Calculated properties

Calculations on a (001)-oriented surface of anglesite (lead sulfate) (top layer 2 O, then S) with r²SCAN yield a theoretical E_g(surface) of 4.69 eV.
With r²SCAN+U, we obtain for the (130) surface of MnTiSb2O8 [Cmmm] (ending in half a plane of Sb over 2 O) a theoretical E_g(surface) of 0.33 eV.
Calculations on alpha-Zr2N2S (0001) (top layer a half layer of S, then Zr) with r²SCAN yield a theoretical E_g(surface) of 0.89 eV.
Calculations on the (111) surface of In3GaO6 [Ia-3] (ending in 3 O over 3 O and 6 O) with r²SCAN yield a theoretical E_g(surface) of 1.36 eV.
Calculations on CuGaAl4Se8 (101) [P-42m] (top layer 2 Se, then 2 Al) with r²SCAN yield a theoretical E_g(surface) of 1.11 eV.
With r²SCAN+U, we obtain for NiB4O7 (100) [Cmcm] (top layer O, then B) a theoretical E_g(surface) of 2.72 eV.
With r²SCAN+rVV10, we obtain for C14H28Cu2O20 (010) [P-1] (top layer H (out of HO), then H, H (out of H2O), HO (out of H2O), O (out of HO) and H) a theoretical E_g(surface) of 1.38 eV.
Calculations on scheelite-type lithium scandium tetrafluoride (101) (top layer F, then F, Li and F) with r²SCAN yield a theoretical E_g(surface) of 6.47 eV.